DFT results

LiHfS2 in P-3m1
functional: r2SCAN+rVV10, for the best-conducting or the mean polarisation
interband onset energy (interband ε₂ = 1, best-conducting or average polarisation): 2.67 eV
lowest plasmon energy ħω_p (highest-conductivity or averaged polarization): 2.03 eV

BaB6 in Pm-3m
functional: r2SCAN, for the best-conducting or the mean polarisation
interband onset energy (interband ε₂ = 1, best-conducting or average polarisation): 1.75 eV

KY2S3 in P-3m1
functional: r2SCAN+rVV10, for the best-conducting or the mean polarisation
interband onset energy (interband ε₂ = 1, best-conducting or average polarisation): 1.42 eV
lowest plasmon energy ħω_p (highest-conductivity or averaged polarization): 1.38 eV

L21 AlZrCu$_2$
functional: r2SCAN, for the best-conducting or the mean polarisation
interband onset energy (interband ε₂ = 1, best-conducting or average polarisation): 0.58 eV

AlTiB$_4$ in P6/mmm, hexagonal
functional: r2SCAN, for the best-conducting or the mean polarisation
interband onset energy (interband ε₂ = 1, best-conducting or average polarisation): 0.51 eV

Pt$_3$AgO$_6$ in Cmmm, orthorhombic
functional: r2SCAN, for the best-conducting or the mean polarisation
interband onset energy (interband ε₂ = 1, best-conducting or average polarisation): 0.45 eV

NaK$_3$B$_3$N$_3$ in P3, trigonal
functional: r2SCAN, for the best-conducting or the mean polarisation
interband onset energy (interband ε₂ = 1, best-conducting or average polarisation): 5.38 eV
lowest plasmon energy ħω_p (highest-conductivity or averaged polarization): 3.00 eV

Li$_3$H$_2$ in P6$_3$/mmc, hexagonal
functional: r2SCAN, for the best-conducting or the mean polarisation
interband onset energy (interband ε₂ = 1, best-conducting or average polarisation): 2.18 eV
lowest plasmon energy ħω_p (highest-conductivity or averaged polarization): 2.01 eV

Li2Pt in P6/mmm
functional: r2SCAN, for the best-conducting or the mean polarisation
interband onset energy (interband ε₂ = 1, best-conducting or average polarisation): 0.70 eV
lowest plasmon energy ħω_p (highest-conductivity or averaged polarization): 7.78 eV

W$_2$NaO$_2$Br$_6$ in Immm, orthorhombic
functional: r2SCAN+rVV10, for the best-conducting or the mean polarisation
interband onset energy (interband ε₂ = 1, best-conducting or average polarisation): 1.80 eV
lowest plasmon energy ħω_p (highest-conductivity or averaged polarization): 1.24 eV